First-principles data

Formula & Symmetry & Theory & Result \\
\hline
GaAlP$_{2}$ & P$\bar{4}$m2, No. 115 & rev-vdW-DF2 & volume of the conventional unit cell 83.25 Å³; number of atoms in the cell 4; volume per atom 20.81 Å³ \\
alpha-titanium & P6$_{3}$/mmc, No. 194 & EAM (force field) & cell volume V 35.74 Å³; number of atoms in the cell 2 \\
Y$_{5}$ScSiSe$_{3}$S$_{2}$ & Cm, No. 8 & DFT-PBEsol & conventional cell volume 522.4 Å³; number of formula units Z 2 \\
Cs$_{4}$Co$_{2}$SeS$_{3}$F$_{2}$ & Cm, No. 8 & DFT-r2SCAN & conventional cell volume 544.6 Å³; number of formula units Z 2; volume per atom 22.69 Å³ \\
phenacite-type germanium(IV) nitride & - & PET-OMat-S (machine-learned potential) & unit cell volume (14 atoms) 177.9 Å³ \\
SmPtAl & Pnma & DFT-r2SCAN & unit-cell volume (Z = 4) 244.1 Å³ \\
wurtzite cadmium telluride & P6$_{3}$mc, No. 186 & DFT-r2SCAN & volume of the conventional unit cell (4 atoms) 141.2 Å³ \\
silver aluminum diselenide & P3m1, No. 156 & DFT-HSE06 & volume of the unit cell 85.64 Å³; number of formula units Z 1 \\
Na$_{3}$SbAs$_{2}$I$_{2}$ & Fmm2, No. 42 & DFT-PBEsol & unit cell volume (32 atoms) 948.6 Å³; volume per atom 29.64 Å³ \\
ZnSnO3 & R32 & SevenNet-0 (machine-learned potential) & volume of the unit cell (hexagonal axes, Z = 6) 356.9 Å³; volume per atom 11.90 Å³ \\
Sc$_{3}$Y$_{2}$N$_{5}$ & I4/mmm, No. 139 & DFT-PBEsol & cell volume (20 atoms) 250.6 Å³ \\
Ge$_{2}$N$_{2}$O & Cmc2$_{1}$, No. 36 & revPBE+D3(BJ) & unit cell volume 273.9 Å³; number of atoms in the cell 20; volume per atom 13.69 Å³ \\